DFT results

r2SCAN+rVV10 with HSE06 band edges gives phosphorus incorporated on the silicon sublattice (P_Si) in chalcopyrite CdSb₂Si (remark: further charges may be stable) a (+1/-1) transition level above the valence band of 0.65 eV and a (+1/-1) transition level below the conduction band of 0.28 eV.
r2SCAN+rVV10 with HSE06 band edges predicts that nitrogen incorporated on the tellurium sublattice (N_Te) in monoclinic copper magnesium indium telluride CuMgInTe₃ (space group Cm) (on the 2a site, fractional coordinates 0.84, 0, 0.6) has a (0/-1) acceptor level above the valence band of 0.05 eV and a (0/-1) acceptor level below the conduction band of 1.37 eV.
DD-RSH-CAM gives the sulfur vacancy (V_S) in rhombohedral zinc indium sulfide Zn₂In₂S₅ (space group R3m) (on the 3a site, fractional coordinates 0, 0, 0.95) (remark: further charges may be stable; The perfect crystal gains by a distortion that a defect or a carrier set off in another calculation, so it is probably unstable at 0 K, and these numbers are for the undistorted form) a (+2/0) transition level above the valence band of 0.69 eV and a (+2/0) transition level below the conduction band of 0.53 eV.
r2SCAN with HSE06 band edges gives a thulium-on-rubidium antisite defect (Tm_Rb) in monoclinic O₁₂P₄RbTm (space group P2₁/c) (remark: further charges may be stable; 4f levels left out) a (+2/+1) double donor level above the valence band of 4.84 eV and a (+2/+1) double donor level below the conduction band of 2.74 eV.
HSE06 gives iron incorporated on the lithium sublattice (Fe_Li) in hexagonal AsBa₂Li₂Sb (space group P6̄m2) (1d (1/3, 2/3, z) with z = 0.5) a (+1/0) donor level above the valence band of 0.76 eV and a (+1/0) donor level below the conduction band of 0.58 eV.
HSE06 gives lead incorporated on the indium sublattice (Pb_In) in zinc-blende AsIn (space group F4̄3m) a (+1/0) donor level above the valence band of 0.43 eV and a (+1/0) donor level below the conduction band of 0.00 eV.
HSE06 gives chlorine incorporated on the oxygen sublattice (Cl_O) in tetragonal lanthanum niobium oxide LaNbO₄ (space group I4₁/a) (remark: further charges may be stable) a (+1/0) donor level above the valence band of 4.03 eV and a (+1/0) donor level below the conduction band of 1.75 eV.
HSE06 gives a native nitrogen interstitial (Nᵢ) in monoclinic N₂SiSr (space group P2₁/c) a (+2/+1) double donor level above the valence band of 0.03 eV, a (+2/+1) double donor level below the conduction band of 4.05 eV, a (+1/0) donor level above the valence band of 0.67 eV, a (+1/0) donor level below the conduction band of 3.40 eV, a (0/-1) acceptor level above the valence band of 1.85 eV and a (0/-1) acceptor level below the conduction band of 2.22 eV.
r2SCAN with HSE06 band edges predicts that N on O's site in DyNbO4 (space group I41/a) (remark: further charges may be stable; 4f levels left out) has a (0/-1) acceptor level above the valence band of 1.88 eV and a (0/-1) acceptor level below the conduction band of 3.58 eV.
HSE06 predicts that a lanthanum-on-germanium antisite defect (La_Ge) in hexagonal CuGeLa₃Se₇ (space group P6₃) has a (+1/-1) transition level above the valence band of 0.45 eV and a (+1/-1) transition level below the conduction band of 1.69 eV.
r2SCAN with HSE06 band edges predicts that vanadium incorporated on the lithium sublattice in tetragonal H₆LiN₃Na₂ (space group P4₂/m) (remark: further charges may be stable) has a (+3/+2) triple donor level above the valence band of 0.76 eV, a (+3/+2) triple donor level below the conduction band of 3.23 eV, a (+2/+1) double donor level above the valence band of 2.65 eV, a (+2/+1) double donor level below the conduction band of 1.33 eV and a (+1/0) donor level above the valence band of 3.79 eV.
HSE06 gives an oxygen-on-germanium antisite defect (O_Ge) in orthorhombic GeOSr₃ (space group Pnma) (remark: further charges may be stable) a (+1/0) donor level above the valence band of 0.30 eV and a (+1/0) donor level below the conduction band of 0.43 eV.
HSE06 gives a zirconium-on-palladium antisite defect (Zr_Pd) in monoclinic bismuth palladium zirconium oxide Bi₂PdZrO₆ (space group C2) (remark: further charges may be stable) a (+2/+1) double donor level above the valence band of 1.61 eV and a (+2/+1) double donor level below the conduction band of 1.00 eV.
DD-RSH-CAM gives a germanium-on-boron antisite defect (Ge_B) in triclinic B₆Ge₂O₁₆Sr₃ (space group P1̄) (2i position, fractional coordinates 0.27, 0.74, 0.3) a (+1/-1) transition level above the valence band of 5.84 eV and a (+1/-1) transition level below the conduction band of 3.11 eV.
r2SCAN+rVV10 with HSE06 band edges gives nitrogen incorporated on the oxygen sublattice (N_O) in monoclinic C₄H₄CaO₆ (space group C2/c) (site (0.05, 0.34, 0.99), multiplicity 8, Wyckoff letter f) a (+1/-1) transition level above the valence band of 2.49 eV and a (+1/-1) transition level below the conduction band of 3.82 eV.
r2SCAN+rVV10 with HSE06 band edges predicts that a cadmium-on-tellurium antisite defect (Cd_Te) in tetragonal magnesium cadmium telluride MgCdTe₂ (space group P4̄m2) (remark: further charges may be stable) has a (+2/0) transition level above the valence band of 1.19 eV, a (+2/0) transition level below the conduction band of 1.18 eV, a (0/-1) acceptor level above the valence band of 2.32 eV and a (0/-1) acceptor level below the conduction band of 0.05 eV.
PBE0 predicts that the carbon-hafnium pair (C_O–Hf_Si) in α-quartz O₂Si (space group P3₂21) (remark: C_O–Hf_Si(+4) can rearrange into a lower defect; C_O–Hf_Si(+4) has rearranged away from the named sites; C_O–Hf_Si(+4) may not be converged; C_O–Hf_Si(+3) has rearranged away from the named sites; C_O–Hf_Si(+3) may not be converged; the host may rearrange around C_O–Hf_Si(+3); the host may rearrange around C_O–Hf_Si(+4)) has a (+4/+3) transition level above the valence band of 0.80 eV.
HSE06 gives fluorine incorporated on the oxygen sublattice (F_O) in tetragonal BCuO₂ (space group I4̄2d) (remark: further charges may be stable) a (+1/-1) transition level above the valence band of 2.38 eV and a (+1/-1) transition level below the conduction band of 0.53 eV.
HSE06 predicts that nitrogen incorporated on the oxygen sublattice (N_O) in tetragonal BaFGaO₄Sr₂ (space group I4/mcm) has a (+3/+2) triple donor level above the valence band of 0.61 eV, a (+3/+2) triple donor level below the conduction band of 5.12 eV, a (+2/+1) double donor level above the valence band of 1.52 eV, a (+2/+1) double donor level below the conduction band of 4.21 eV, a (+1/0) donor level above the valence band of 1.79 eV and a (+1/0) donor level below the conduction band of 3.94 eV.
HSE06 gives a molybdenum-on-lanthanum antisite defect (Mo_La) in tetragonal lanthanum molybdenum oxide La₂MoO₆ (space group I4₁/acd) a (+3/+2) triple donor level above the valence band of 2.28 eV, a (+3/+2) triple donor level below the conduction band of 1.72 eV, a (+2/+1) double donor level above the valence band of 2.56 eV, a (+2/+1) double donor level below the conduction band of 1.44 eV, a (+1/0) donor level above the valence band of 3.38 eV and a (+1/0) donor level below the conduction band of 0.62 eV.
HSE06 predicts that the nitrogen-vacancy pair (N_S–V_W) in 2H-S₂W has a (0/-1) acceptor level above the valence band of 0.20 eV, a (0/-1) acceptor level below the conduction band of 1.31 eV, a (-1/-2) double acceptor level above the valence band of 0.79 eV and a (-1/-2) double acceptor level below the conduction band of 0.72 eV.
r²SCAN predicts that the carbon-magnesium pair (C_P–Mg_In) in zinc-blende InP (remark: the host may rearrange around C_P–Mg_In(+2)) has a (+2/-1) transition level above the valence band of -0.25 eV.
HSE06 gives chlorine incorporated on the oxygen sublattice (Cl_O) in Bi₂O₇Pt₂ pyrochlore (site (0.42, 0.12, 0.12), multiplicity 48, Wyckoff letter f) (remark: further charges may be stable) a (+1/0) donor level above the valence band of 1.57 eV and a (+1/0) donor level below the conduction band of 0.52 eV.
HSE06 predicts that magnesium incorporated on the gallium sublattice (Mg_Ga) in monoclinic Ga₂S₂Te (space group Cc) (on the 4a site, fractional coordinates 0.15, 0.41, 0.48) (remark: further charges may be stable) has a (+1/0) donor level above the valence band of 0.08 eV, a (+1/0) donor level below the conduction band of 2.45 eV, a (0/-1) acceptor level above the valence band of 0.33 eV and a (0/-1) acceptor level below the conduction band of 2.20 eV.
HSE06 predicts that silicon incorporated on the antimony sublattice (Si_Sb) in monoclinic BiO₉Sb₃ (space group P2₁/m) (4f site at (0.47, 0.01, 0.7)) has a (0/-1) acceptor level above the valence band of 0.89 eV and a (0/-1) acceptor level below the conduction band of 2.80 eV.
r2SCAN with HSE06 band edges predicts that interstitial Ru in rhombohedral YOF (space group R-3m) has a (+1/0) donor level above the valence band of 4.59 eV, a (+1/0) donor level below the conduction band of 2.05 eV, a (0/-1) acceptor level above the valence band of 5.90 eV, a (0/-1) acceptor level below the conduction band of 0.75 eV, a (-1/-2) double acceptor level above the valence band of 5.96 eV and a (-1/-2) double acceptor level below the conduction band of 0.68 eV.
r2SCAN with HSE06 band edges gives the gallium vacancy (V_Ga) in rhombohedral As₄Ga₄SZn (space group R3m) (on the 3a site, fractional coordinates 0, 0, 0.4) (remark: further charges may be stable) a (-2/-3) triple acceptor level above the valence band of 0.90 eV and a (-2/-3) triple acceptor level below the conduction band of 0.52 eV.
r²SCAN predicts that the magnesium-vacancy pair (Mg_Ga–V_Ga) in wurtzite GaN (space group P6₃mc) (remark: the host may rearrange around Mg_Ga–v_Ga(0); Mg_Ga–v_Ga can rearrange into a lower defect) has a (0/-1) acceptor level above the valence band of 0.42 eV.
r2SCAN with HSE06 band edges predicts that the fluorine vacancy (V_F) in monoclinic strontium scandium fluoride SrSc₂F₈ (space group C2/m) (4i position, fractional coordinates 0.39, 0, 0.22) has a (+1/0) donor level above the valence band of 7.03 eV and a (+1/0) donor level below the conduction band of 1.07 eV.
HSE06 gives the oxygen vacancy (V_O) in monoclinic AsAuO₄ (space group C2/c) (site (0.18, 0.09, 0.78), multiplicity 8, Wyckoff letter f) (remark: further charges may be stable) a (0/-1) acceptor level above the valence band of 3.16 eV and a (0/-1) acceptor level below the conduction band of 0.56 eV.
HSE06 gives carbon at an interstitial site (Cᵢ) in AlN glass (mean of the individual site values) (remark: this method failed its lab check in oxides; a learned potential made the glass; often metastable) a (+3/+2) triple donor level above the valence band of -0.09 eV, a (+3/+2) triple donor level below the conduction band of 3.61 eV, a (-2/-3) triple acceptor level above the valence band of 3.59 eV and a (-2/-3) triple acceptor level below the conduction band of -0.08 eV.
r2SCAN with HSE06 band edges gives a native oxygen interstitial (Oᵢ) in triclinic aluminum vanadium oxide AlVO₄ (space group P1̄) a (0/-1) acceptor level above the valence band of 2.52 eV, a (0/-1) acceptor level below the conduction band of 2.20 eV, a (-1/-2) double acceptor level above the valence band of 2.70 eV and a (-1/-2) double acceptor level below the conduction band of 2.02 eV.